Simulation summary

Q: What does r2SCAN meta-GGA give for triclinic ZrTiNb2O6N2 (P-1, triclinic)?
A: The unit cell volume is 321.1 Å³ and the number of atoms in the cell is 24.

Q: What does r2SCAN meta-GGA give for ScInS2 (R3m)?
A: The unit cell volume (hexagonal axes) is 272.8 Å³, the number of atoms in the cell is 12 and the volume per atom is 22.73 Å³.